Computed values

Cs₃Ce₂BiTe₆ (C2/m) by r²SCAN+rVV10 => cell volume (24 atoms) 998.6 Å³, volume per atom 41.61 Å³
HfTi₂N₃ (P3̄m1) by MACE-MPA-0 (machine-learned potential) => cell volume 61.94 Å³, number of formula units Z 1, volume per atom 10.32 Å³